Compound & Symmetry & Theory & Result \\
\hline
LuYCu4 & Imm2 & r2SCAN & cell volume V (12 atoms) 205.1 Å³; volume per atom 17.09 Å³ \\
intermetallic SrAg$_5$ & F$\bar{4}$3m, no. 216 & r2SCAN & volume of the conventional unit cell (24 atoms) 500.7 Å³ \\
SiSn & Pm$\bar{3}$m, no. 221 & PET-OMat-S (machine-learned potential) & cell volume (2 atoms) 43.05 Å³ \\
PtNiCu & P3m1 & EAM (force field) & unit-cell volume 36.73 Å³; number of atoms in the cell 3 \\